We ran DFT-r2SCAN on PuH3 (plutonium hydride) (P6_3/mmc) and found that its unit-cell volume (8 atoms) is 82.86 Å³.